Q: What does DFT (r2SCAN) give for WFe3Co8Ga4 (space group P4/mmm, No. 123)?
A: The cell volume V is 189.1 Å³, the number of atoms in the cell is 16 and the volume per atom is 11.82 Å³.

Q: What does DFT (LDA) give for B1 ZrN?
A: The unit cell volume is 91.78 Å³ and the number of formula units Z is 4.

Task: estimate the r2SCAN+rVV10 result for CsSc3Te4 (space group R-3m, No. 166).
Answer: cell volume V (hexagonal axes, Z = 3) 719.3 Å³

Task: estimate the r2SCAN+rVV10 result for Ho6HgS4 (space group Cmcm, No. 63).
Answer: unit-cell volume 987.8 Å³ and number of formula units Z 4

Q: What does DFT (LDA) give for HgCd5Te6 (space group Cm, No. 8)?
A: The unit-cell volume is 806.4 Å³, the number of atoms in the cell is 24 and the volume per atom is 33.60 Å³.

Q: What does DFT (PBEsol) give for TaNb3As4Se4 (space group C2)?
A: The conventional cell volume is 441.3 Å³, the number of formula units Z is 2 and the volume per atom is 18.39 Å³.

Task: estimate the PET-MAD-S 1.6 (machine-learned potential) result for ZnCdHg4S2Se4 (space group Cm, No. 8).
Answer: cell volume 649.3 Å³, number of formula units Z 2 and volume per atom 27.05 Å³

Q: What does MACE-MPA-0+D3(BJ) (machine-learned potential) give for Si2GeO6 (space group C222, No. 21)?
A: The cell volume V (Z = 2) is 263.6 Å³ and the volume per atom is 14.64 Å³.

Task: estimate the DFT (LDA) result for TlScCdF6 (space group P312, No. 149) (remark: doubtful: it relaxed to a cell whose proportions differ from the given one's by over 8%).
Answer: unit cell volume 151.8 Å³ and number of atoms in the cell 9

Q: What does DFT (PBE) give for ZrGeTe (space group P4/nmm, No. 129)?
A: The unit-cell volume (Z = 2) is 137.1 Å³.

Q: What does optB86b-vdW give for SrBiCuO2S (space group P4/nmm, No. 129)?
A: The unit-cell volume (12 atoms) is 213.5 Å³ and the volume per atom is 17.79 Å³.

Q: What does PET-MAD-S 1.6 (machine-learned potential) give for LuRu3Si2 (space group P6/mmm)?
A: The volume of the conventional unit cell is 93.09 Å³ and the number of atoms in the cell is 6.

Task: estimate the DFT (PBEsol) result for PtPd6Ag2 (space group C2/m, No. 12).
Answer: unit cell volume (18 atoms) 269.8 Å³

Task: estimate the PW91 result for In3GaP4 (space group P-43m).
Answer: unit cell volume (8 atoms) 199.5 Å³ and volume per atom 24.94 Å³

Task: estimate the r2SCAN+rVV10 result for Ca2SnS4 (space group Fdd2, No. 43).
Answer: unit-cell volume 1300 Å³, number of formula units Z 8 and volume per atom 23.22 Å³

Task: estimate the DFT (PBE) result for NbZrO4 (space group P4/mmm, No. 123).
Answer: cell volume (Z = 1) 64.82 Å³

Q: What does hybrid DFT (HSE06) give for FeIrO4 (space group I4_1md, No. 109)?
A: The unit cell volume (24 atoms) is 230.6 Å³.

Task: estimate the DFT (PBE) result for In3Al3AsP2Bi3 (space group Cm, No. 8).
Answer: volume of the unit cell 724.5 Å³ and number of formula units Z 2

Q: What does DFT (r2SCAN) give for PdAgGa2 (space group F-43m, No. 216)?
A: The volume of the unit cell is 258.2 Å³ and the number of atoms in the cell is 16.

Q: What does DFT (r2SCAN) give for Ga2Al2GeO8 (space group C2/m, No. 12)?
A: The volume of the conventional unit cell (26 atoms) is 266.5 Å³.

Task: estimate the DFT (r2SCAN) result for Ni3B2 (space group P4/mbm).
Answer: cell volume 83.00 Å³ and number of formula units Z 2

Task: estimate the PET-MAD-S 1.6 (machine-learned potential) result for body-centered cubic Li.
Answer: cell volume V 42.73 Å³ and number of atoms in the cell 2

Task: estimate the DFT (PBEsol) result for TiTa2Mo5 (space group I4/mmm, No. 139).
Answer: unit cell volume 253.0 Å³, number of atoms in the cell 16 and volume per atom 15.81 Å³

Task: estimate the r2SCAN+rVV10 result for Cs2Sc3MgIr8Al2Ge2 (space group I4/mmm, No. 139).
Answer: unit cell volume (Z = 2) 687.6 Å³